Simulation summary

PBE+D3(BJ) gives MoReS<sub>4</sub> [P-6m2] a cell volume (Z = 1) of 101.7 Å³. HSE predicts that SrZrTeO<sub>6</sub> [P312] has a unit-cell volume of 133.8 Å³, a number of formula units Z of 1 and a volume per atom of 14.87 Å³. optB88-vdW predicts that HfAlSe [P4/nmm] has a unit cell volume of 117.1 Å³ and a number of formula units Z of 2. r2SCAN+rVV10 predicts that BiGeTe<sub>3</sub> [C2/m] has a unit cell volume (20 atoms) of 642.2 Å³. GGA-PBEsol gives TiMnCoPt [Pmmm] a cell volume V of 52.12 Å³ and a number of atoms in the cell of 4. GGA-PBE predicts that Cd<sub>4</sub>TeSe<sub>3</sub> [P-43m] has a unit-cell volume (8 atoms) of 248.9 Å³. r2SCAN+D3(BJ) gives NaHS [P4/nmm] a conventional cell volume of 109.0 Å³ and a number of atoms in the cell of 6. LDA predicts that wurtzite gallium antimonide [P6<sub>3</sub>mc] has a volume of the conventional unit cell (4 atoms) of 112.1 Å³. r2SCAN+rVV10 gives NaCaF<sub>3</sub> [R3c] a unit cell volume (hexagonal axes, Z = 6) of 429.3 Å³. GGA-PBE gives zinc-blende cadmium telluride a unit cell volume (Z = 4) of 287.0 Å³ and a volume per atom of 35.88 Å³. vdW-DF-cx gives PtAgCuAl<sub>3</sub> [Pmm2] a cell volume (Z = 1) of 102.4 Å³. vdW-DF predicts that tetragonal perovskite barium titanate has a unit cell volume of 69.81 Å³ and a number of formula units Z of 1.